Simulation summary

| Compound | Space group | System | Theory | Volume [Å³/atom] |
|---|---|---|---|---|
| RuPtAs6 (ruthenium platinum arsenide) | C2/m | - | r2SCAN | 19.5 |
| YIr5Si2 (yttrium iridium silicide) | Immm | - | r2SCAN | 15.7 |
| CdZn4S2Se3 | Imm2 | (100) biaxial strain, ε = -3% | PBEsol | 21.4 |
| Sc5NiAu4 | P4/mmm | - | r2SCAN | 18.6 |
| Ta2Cu | P21/m | - | PBEsol | 15.6 |
| Al2WN4 (aluminum tungsten nitride) | I-42d | - | r2SCAN | 11.9 |
| TaNbW2BC | P1 | - | HSE06 | 13.3 |
| Ba2LuMgH3O3 | R3m | - | HSEsol | 14.6 |
| niobium hemicarbide | P-3m1 | (11-20) biaxial strain, ε = +2% | PBEsol | 14.2 |
| YHf3N3 (yttrium hafnium nitride) | R-3m | - | r2SCAN | 14.0 |
| Sr4S3 (strontium sulfide) | R-3m | - | r2SCAN | 31.6 |
| Tl3Ce3PaS8 | R-3m | - | r2SCAN+rVV10 | 29.7 |
| W3Te2Se2S2 | P3m1 | - | r2SCAN+rVV10 | 21.9 |
| MnFeAl2 | Fm-3m | - | PBEsol | 12.0 |
| Mg2Pb2SnS5 (magnesium lead tin sulfide) | R3m | uniaxial strain ε = -2.4% along [0001] | r2SCAN+rVV10+SOC | 22.1 |
| NaSr2OsO6 | P-1 | - | r2SCAN | 13.3 |